Task: estimate the r²SCAN result for the (11-1) surface plane of Hf$_{3}$O$_{8}$Zr [P1, triclinic].
Answer: surface energy γ 1.44 J/m²

Task: estimate the r²SCAN result for the (001) surface plane of CaH$_{6}$KN$_{3}$ [P2$_{1}$/c, monoclinic] (H-terminated, with NH (out of NH$_{3}$), 2 H (out of NH$_{3}$), N and K beneath).
Answer: surface energy γ 0.34 J/m²

Task: estimate the r2SCAN+D3(BJ)+SOC result for the (11-20) surface plane of AlAuTi [P6$_{3}$/mmc, hexagonal] (6.6 Å thin film) (remark: doubtful: it includes the strain energy of another functional's geometry).
Answer: surface energy γ 2.10 J/m²

Task: estimate the LDA result for the (001) surface plane of perovskite-type cadmium metagermanate (10.5 Å thin film) (remark: doubtful: it includes the strain energy of another functional's geometry).
Answer: surface energy γ 1.16 J/m²